Computed values

Q: What does r²SCAN give for Ag₆AuGe (Amm2)?
A: The occupation n_4p per Ge atom is 3.2 and the barycentre of the filled part of the Ge 4p band referenced to the Fermi energy is -3.50 eV.